Crystal; Symmetry; Functional; Cell volume (22 atoms) [Å³]; Volume per atom [Å³]
Na5Ti2Sb4; C2; r2SCAN meta-GGA; 645.9; 29.36